With PET-OMat-S (machine-learned potential), we obtain for Al2In2AsSb3 (space group Cmm2) a cell volume V of 502.6 Å³ and a number of atoms in the cell of 16. With r²SCAN+U, we obtain for Bi2ZnFeO6 (space group Pm) a unit cell volume (Z = 1) of 132.3 Å³.